First-principles data

## LiF [Fm-3m], +2% isotropic strain within the (111) plane
WC results
E_strained − E_unstrained: 2.710 meV per atom
average in-plane stress (tensile positive): 3.092 GPa

## cubic ZnSe, (001) in-plane biaxial strain of -2.4%, no out-of-plane cell relaxation
Stillinger-Weber (force field) results
E_strained − E_unstrained: 12.03 meV per atom
average in-plane stress (tensile positive): -3.815 GPa

## zinc-blende AlP [F-43m], -3% biaxial strain in the (001) plane
GFN1-xTB (tight binding) results
E_strained − E_unstrained: 13.29 meV per atom
average in-plane stress (tensile positive): -3.443 GPa

## PbCs2Cl6 [Fm-3m], -1.2% isotropic strain within the (001) plane
DFT (PBEsol) results
E_strained − E_unstrained: 0.517 meV per atom
average in-plane stress (tensile positive): -0.226 GPa